formula; space group; method; result
Au5Pd2Mn; No. 55; r2SCAN; "PDOS(EF) of manganese 3d orbitals per eV per atom of Mn 0.14; PDOS(EF) of palladium 4d orbitals per eV per atom of Pd 0.17; PDOS(EF) of gold 5d orbitals per eV per atom of Au 0.087"
Sn2Y4N; No. 139; r2SCAN; "PDOS(EF) of yttrium 4d orbitals per eV per atom of Y 1.17; PDOS(EF) of tin 5s orbitals per eV per atom of Sn 0.008; PDOS(EF) of tin 5p orbitals per eV per atom of Sn 0.14; PDOS(EF) of nitrogen 2p orbitals per eV per atom of N 0.074"
CuCaSrGe2Si; No. 69; r2SCAN; "PDOS(EF) of strontium 4d orbitals per eV per atom of Sr 0.22; PDOS(EF) of calcium 3d orbitals per eV per atom of Ca 0.13; PDOS(EF) of copper 3d orbitals per eV per atom of Cu 0.035; PDOS(EF) of germanium 4s orbitals per eV per atom of Ge 0.003; PDOS(EF) of germanium 4p orbitals per eV per atom of Ge 0.15; PDOS(EF) of silicon 3p orbitals per eV per atom of Si 0.11"
AgPdMgCa; No. 216; r2SCAN; "PDOS(EF) of calcium 3d orbitals per eV per atom of Ca 0.41; PDOS(EF) of palladium 4d orbitals per eV per atom of Pd 0.14; PDOS(EF) of silver 4d orbitals per eV per atom of Ag 0.029"
AgPtLa3; No. 12; r2SCAN; "PDOS(EF) of lanthanum 5d orbitals per eV per atom of La 0.91; PDOS(EF) of lanthanum 4f orbitals per eV per atom of La 0.093; PDOS(EF) of platinum 5d orbitals per eV per atom of Pt 0.12; PDOS(EF) of silver 4d orbitals per eV per atom of Ag 0.035"
Y2Ge; No. 189; r2SCAN; "PDOS(EF) of yttrium 4d orbitals per eV per atom of Y 0.39; PDOS(EF) of germanium 4s orbitals per eV per atom of Ge 0.010; PDOS(EF) of germanium 4p orbitals per eV per atom of Ge 0.13"
Ca4AgAuN; Cmcm; r2SCAN; "PDOS(EF) of calcium 3d orbitals per eV per atom of Ca 0.26; PDOS(EF) of silver 4d orbitals per eV per atom of Ag 0.010; PDOS(EF) of gold 5d orbitals per eV per atom of Au 0.016; PDOS(EF) of nitrogen 2p orbitals per eV per atom of N 0.11"
Al2AgSc2; No. 127; r2SCAN; "PDOS(EF) of scandium 3d orbitals per eV per atom of Sc 1.13; PDOS(EF) of silver 4d orbitals per eV per atom of Ag 0.074; PDOS(EF) of aluminum 3p orbitals per eV per atom of Al 0.31"
B31 RhGe; -; r2SCAN; "PDOS(EF) of rhodium 4d orbitals per eV per atom of Rh 0.52; PDOS(EF) of germanium 4s orbitals per eV per atom of Ge 0.052; PDOS(EF) of germanium 4p orbitals per eV per atom of Ge 0.30"
MnW4Ta5; No. 123; r2SCAN; "PDOS(EF) of tantalum 5d orbitals per eV per atom of Ta 0.35; PDOS(EF) of tungsten 5d orbitals per eV per atom of W 0.60; PDOS(EF) of manganese 3d orbitals per eV per atom of Mn 0.47"
Bi3Pd5; No. 63; r2SCAN; "PDOS(EF) of palladium 4d orbitals per eV per atom of Pd 0.33; PDOS(EF) of bismuth 6s orbitals per eV per atom of Bi 0.090; PDOS(EF) of bismuth 6p orbitals per eV per atom of Bi 0.58"
IrCeH3; No. 63; r2SCAN; "PDOS(EF) of cerium 5d orbitals per eV per atom of Ce 0.18; PDOS(EF) of cerium 4f orbitals per eV per atom of Ce 0.60; PDOS(EF) of iridium 5d orbitals per eV per atom of Ir 0.19; PDOS(EF) of hydrogen 1s orbitals per eV per atom of H 0.016"
Sn3Sc9C2; No. 164; r2SCAN; "PDOS(EF) of scandium 3d orbitals per eV per atom of Sc 0.94; PDOS(EF) of tin 5s orbitals per eV per atom of Sn 0.004; PDOS(EF) of tin 5p orbitals per eV per atom of Sn 0.088; PDOS(EF) of carbon 2p orbitals per eV per atom of C 0.080"
MnTa4Si3; No. 140; r2SCAN; "PDOS(EF) of tantalum 5d orbitals per eV per atom of Ta 0.39; PDOS(EF) of manganese 3d orbitals per eV per atom of Mn 0.43; PDOS(EF) of silicon 3p orbitals per eV per atom of Si 0.079"
Bi2YLa3; No. 115; r2SCAN+rVV10; "PDOS(EF) of lanthanum 5d orbitals per eV per atom of La 0.92; PDOS(EF) of lanthanum 4f orbitals per eV per atom of La 0.078; PDOS(EF) of yttrium 4d orbitals per eV per atom of Y 0.90; PDOS(EF) of bismuth 6s orbitals per eV per atom of Bi 0.009; PDOS(EF) of bismuth 6p orbitals per eV per atom of Bi 0.13"
RhMg4; No. 55; r2SCAN; PDOS(EF) of rhodium 4d orbitals per eV per atom of Rh 0.38
RhPt6Cu; P4/mmm; r2SCAN; "PDOS(EF) of rhodium 4d orbitals per eV per atom of Rh 1.29; PDOS(EF) of platinum 5d orbitals per eV per atom of Pt 0.97; PDOS(EF) of copper 3d orbitals per eV per atom of Cu 0.18"
GaZn6Ru2; No. 12; r2SCAN; "PDOS(EF) of ruthenium 4d orbitals per eV per atom of Ru 0.67; PDOS(EF) of zinc 3d orbitals per eV per atom of Zn 0.007; PDOS(EF) of gallium 4s orbitals per eV per atom of Ga 0.022; PDOS(EF) of gallium 4p orbitals per eV per atom of Ga 0.18"
Os3MgB4; No. 63; r2SCAN; "PDOS(EF) of osmium 5d orbitals per eV per atom of Os 0.49; PDOS(EF) of boron 2p orbitals per eV per atom of B 0.14"
Ag2FeLa8; No. 12; r2SCAN; "PDOS(EF) of lanthanum 5d orbitals per eV per atom of La 0.91; PDOS(EF) of lanthanum 4f orbitals per eV per atom of La 0.11; PDOS(EF) of iron 3d orbitals per eV per atom of Fe 0.60; PDOS(EF) of silver 4d orbitals per eV per atom of Ag 0.051"
Al3MnTi3Ge2; No. 189; r2SCAN; "PDOS(EF) of titanium 3d orbitals per eV per atom of Ti 0.66; PDOS(EF) of manganese 3d orbitals per eV per atom of Mn 0.43; PDOS(EF) of aluminum 3p orbitals per eV per atom of Al 0.086; PDOS(EF) of germanium 4s orbitals per eV per atom of Ge 0.004; PDOS(EF) of germanium 4p orbitals per eV per atom of Ge 0.052"
Mn2YP2; No. 139; r2SCAN; "PDOS(EF) of yttrium 4d orbitals per eV per atom of Y 0.48; PDOS(EF) of manganese 3d orbitals per eV per atom of Mn 0.70; PDOS(EF) of phosphorus 3p orbitals per eV per atom of P 0.29"
Pa5Sr5O18; No. 2; r2SCAN; "PDOS(EF) of strontium 4d orbitals per eV per atom of Sr 0.028; PDOS(EF) of protactinium 6d orbitals per eV per atom of Pa 0.010; PDOS(EF) of protactinium 5f orbitals per eV per atom of Pa 0.22; PDOS(EF) of oxygen 2p orbitals per eV per atom of O 0.35"
AuZr4C2; No. 63; r2SCAN; "PDOS(EF) of zirconium 4d orbitals per eV per atom of Zr 0.73; PDOS(EF) of gold 5d orbitals per eV per atom of Au 0.16; PDOS(EF) of carbon 2p orbitals per eV per atom of C 0.12"